Simulation summary

[HSE06+D3] Ti3AlC2 in P63/mmc: C33 = 370 GPa, C44 = 158 GPa, C66 = 175 GPa
[r²SCAN+rVV10] body-centered tetragonal In(001)/cubic V3Sn(100) interface: ideal work of separation = 2.09 J m⁻², shortest nearest-neighbor distance across the interface = 2.72 Å, ΔΦ (In relative to V3Sn) = 0.256 eV